Simulation summary

* RbSnBr2F [P21/m, monoclinic]: r2SCAN+rVV10 calculated band gap 3.12 eV
* La2NbAsO8 [I-4m2, tetragonal]: G0W0+BSE (remark: doubtful) binding energy of the lowest direct exciton 1.032 eV, energy of the lowest bright exciton 6.239 eV, refractive index at 589 nm with excitons 1.894
* BaCuAgSb2 [I-4m2, tetragonal]: r2SCAN+rVV10 nearest neighbours (Ag–Sb) 2.74 Å, nearest neighbours (Cu–Sb) 2.74 Å, nearest neighbours (Ba–Sb) 3.66 Å
* ordered CaGe0.5Si0.5 [P21/m, monoclinic]: r²SCAN (remark: metallic, and in good metals electrons carry most of the heat) bulk over shear modulus 1.36, longitudinal sound speed 5.88 km/s, transverse sound speed 3.58 km/s, mean sound speed 3.96 km/s, Debye temperature 407 K, minimum lattice thermal conductivity 0.87 W/(m K)
* Mn3Te8 [R-3, rhombohedral]: r2SCAN+rVV10 sizes of spin moments (with spin-orbit coupling, Mn) 4.25 μB, net spin moment (with spin-orbit coupling) 13.00 μB per formula unit
* Na2MoTe4O12 [C2/c, monoclinic]: r²SCAN distance to the next valence band 0.00 eV
* PtSe [P42/mmc, tetragonal], neutral selenium monovacancy (V_Se), Se-rich: r²SCAN (remark: ends as Pt on Se's site beside a vacancy of Pt) unrelaxed formation energy 4.10 eV
* RbZnO [Immm]: r2SCAN+rVV10 energy above hull 53 meV/atom, cohesive energy 2.98 eV/atom, density 3.79 g/cm³
* RuOsSe4 [P2/m, monoclinic]: HSE06 calculated widest gap near the Fermi level 1.136 eV, calculated gap between filled and empty levels 1.136 eV
* Ti2Zn5Sn [P4/mmm, tetragonal]: r²SCAN energy of formation -0.26 eV/atom
* CuInTe2 [I-42d]: r²SCAN (remark: doubtful) lattice thermal conductivity along the c axis at 300 K 7.797 W/(m K); vs observed: thermal conductivity = 4.9 W/(m K) (chalcopyrite, 300 K)
* alpha-cristobalite SiO2 [P41212, tetragonal], 300 K: r²SCAN isochoric heat capacity 1.71 MJ/(m³ K)
* Sr2Ca3Pt2 [C2/m, monoclinic]: r²SCAN width of hyperbolic range 0.00 eV, mean interband ε2 from 800 to 2500 nm 35
* TmHgO [P4/nmm, tetragonal]: r²SCAN (remark: 4f levels left out) calculated band gap 0.00 eV
* Na2BeSe2 [Ibam, orthorhombic]: r²SCAN mean phonon frequency (Na) 146 cm-1, mean phonon frequency (Be) 424 cm-1, mean phonon frequency (Se) 127 cm-1
* ZrTa4Mn5 [P4/mmm, tetragonal]: r²SCAN bulk modulus 230 GPa
* Zr2Ni2In [P4/mbm, tetragonal], neutral nickel monovacancy (V_Ni), Ni-rich: r²SCAN unrelaxed formation energy 1.40 eV, change of net moment 0.0 μB
* RuPS [P21/c, monoclinic], chlorine on the sulfur site (Cl_S): DD-RSH-CAM transition level above valence band (+1/0) 0.40 eV, transition level below conduction band (+1/0) 0.64 eV, transition level above valence band (0/-1) 0.78 eV, transition level below conduction band (0/-1) 0.26 eV
* ordered Hg0.25Cd0.75Te [P-4m2, tetragonal]: GW (G0W0 from r2SCAN) calculated least direct gap 1.22 eV, quasiparticle weight at valence top 0.75, quasiparticle weight at conduction bottom 0.78, calculated band gap with spin-orbit coupling 0.97 eV, calculated least direct gap with spin-orbit coupling 0.97 eV; vs observed: Hg0.25Cd0.75Te (alloy, F-43m): optical gap = 1.03 eV (film, electrodeposited, annealed at 300 C, optical absorption), optical gap = 1.15 eV (film, electrodeposited as x = 0.72, annealed at 300 C with Hg loss, optical absorption)
* ordered ZnS0.5Se0.5 [P3m1, trigonal], [0001] axis strained by +2.25%, remaining dimensions unchanged: r²SCAN energy relative to the unstrained cell 4.248 meV/atom, uniaxial stress, positive in tension 3.008 GPa
* Ag2ZrF6 [C2/c, monoclinic]: r²SCAN energy above hull 0.0 meV/atom, cohesive energy 4.65 eV/atom, density 5.92 g/cm³
* Mn3P2 [Cmcm]: r2SCAN+rVV10 calculated band gap 0.00 eV
* VCr(001) slab [Imma, orthorhombic], 8.3 Å thin film: MACE-MPA-0 (machine-learned potential) surface energy 2.68 J/m2
* RbMg4As3 [P4/mmm, tetragonal]: r²SCAN bulk modulus 29 GPa